Computed values

At the rigid-ion Morse (force field) level, ordered Mg0.5Zn0.5O (space group R-3m, No. 166) shows a lowest optical phonon at the zone centre (negative if imaginary) of 195.9 cm⁻¹.